Computed values

- TiCrAs2 (space group P-3m1): r2SCAN G 71 GPa, elastic modulus (E) 173 GPa